DFT results

PBE+U predicts that MgMn5O7F (space group R3m) has a conventional cell volume (hexagonal axes, Z = 3) of 499.8 Å³ and a volume per atom of 11.90 Å³.

PET-MAD-S 1.6 (machine-learned potential) predicts that Zn3SeTe2 (space group Imm2) has a conventional cell volume (12 atoms) of 317.7 Å³.

GGA-PBE predicts that AgAl (space group R-3m) has a conventional cell volume (hexagonal axes, Z = 3) of 102.5 Å³ and a volume per atom of 17.08 Å³.

DFT-LDA gives Ge4STe2Se (space group Pm) a conventional cell volume (8 atoms) of 188.0 Å³.

optB88-vdW+U gives LuAgO2 (space group P6_3/mmc) a conventional cell volume of 126.7 Å³ and a number of formula units Z of 2.

vdW-DF3-opt1 predicts that PdCu2Al (space group P4/mmm) has a conventional cell volume (4 atoms) of 51.20 Å³.

HSE gives MgNi5Sn (space group P4/mmm) a conventional cell volume of 93.18 Å³ and a number of formula units Z of 1.

r²SCAN predicts that Li3LaMoN4 (space group I222) has a conventional cell volume of 217.8 Å³, a number of formula units Z of 2 and a volume per atom of 12.10 Å³.

r²SCAN+rVV10 gives Ge3MoSe6 (space group P2/c) a conventional cell volume (Z = 2) of 451.4 Å³.

MS0 predicts that gamma-Si3N4 (space group Fd-3m) has a conventional cell volume (Z = 8) of 462.2 Å³.

AM05 predicts that PdCrO2 (space group R-3m) has a conventional cell volume (hexagonal axes, 12 atoms) of 129.0 Å³.

PET-OMat-S (machine-learned potential) predicts that Ta8VCr3Fe4 (space group P4/mmm) has a conventional cell volume (16 atoms) of 233.9 Å³ and a volume per atom of 14.62 Å³.

SevenNet-l3i5 (machine-learned potential) predicts that VAuAl (space group P6_3/mmc) (remark: not the ground state) has a conventional cell volume of 92.05 Å³, a number of formula units Z of 2 and a volume per atom of 15.34 Å³.

r²SCAN predicts that MoVW2 (space group F-43m) has a conventional cell volume (Z = 4) of 242.5 Å³.

GGA-PBEsol predicts that Sr2TiVO6 (space group P4/mmm) has a conventional cell volume (10 atoms) of 114.5 Å³.

r²SCAN predicts that BaGaAs (space group P3m1) has a conventional cell volume of 85.93 Å³, a number of atoms in the cell of 3 and a volume per atom of 28.64 Å³.

GGA-PBEsol predicts that cubic CdO2 (space group Pa-3) has a conventional cell volume (12 atoms) of 150.1 Å³.

HSE predicts that MoPt2Cu (space group P4/mmm) has a conventional cell volume (Z = 1) of 56.92 Å³ and a volume per atom of 14.23 Å³.

r²SCAN gives C15 LaOs2 a conventional cell volume (24 atoms) of 460.3 Å³ and a volume per atom of 19.18 Å³.

GGA-PBEsol predicts that Li2HgSiSe4 (space group C2) has a conventional cell volume of 382.7 Å³ and a number of atoms in the cell of 16.

r²SCAN gives MgNi2F6 (space group P4_2/mnm) a conventional cell volume (18 atoms) of 197.6 Å³.

MACE-MPA-0 (machine-learned potential) predicts that HfSnSi4CGe5 (space group R3) (remark: doubtful: it relaxed to a cell whose proportions differ from the given one's by over 8%) has a conventional cell volume (hexagonal axes) of 696.3 Å³, a number of atoms in the cell of 36 and a volume per atom of 19.34 Å³.

r²SCAN predicts that SrRhF5 (space group C2/c) has a conventional cell volume (28 atoms) of 457.5 Å³ and a volume per atom of 16.34 Å³.

r²SCAN+rVV10 predicts that RbMgAlS3 (space group C222_1) has a conventional cell volume (24 atoms) of 630.7 Å³ and a volume per atom of 26.28 Å³.

r²SCAN+rVV10 predicts that Sn2Ge3Te3SeS (space group R3m) has a conventional cell volume (hexagonal axes, 30 atoms) of 804.6 Å³ and a volume per atom of 26.82 Å³.

r²SCAN gives cubic BaOsO3 a conventional cell volume of 65.40 Å³ and a number of atoms in the cell of 5.

PET-OMat-S (machine-learned potential) predicts that Rh4Ni (space group Immm) has a conventional cell volume of 134.7 Å³ and a number of formula units Z of 2.

MACE-MPA-0+D3(BJ) (machine-learned potential) gives RbK2OCl (space group P4/mbm) a conventional cell volume of 277.5 Å³ and a number of atoms in the cell of 10.

rMS-RPBEl gives Si2GeAl (space group Cm) a conventional cell volume (Z = 2) of 135.0 Å³ and a volume per atom of 16.87 Å³.

SevenNet-l3i5 (machine-learned potential) predicts that SnSiO4 (space group C2) has a conventional cell volume (24 atoms) of 462.0 Å³.

optB88-vdW gives Hf2SiGe (space group C2/m) a conventional cell volume of 148.9 Å³ and a number of formula units Z of 2.

r²SCAN gives Na2Mg2Si2O7 (space group C2) a conventional cell volume of 335.7 Å³ and a number of formula units Z of 2.